DFT results

formula, functional, cell volume V [Å³], number of formula units Z
cubic CoSe2, DFT-PBEsol, 188.2, 4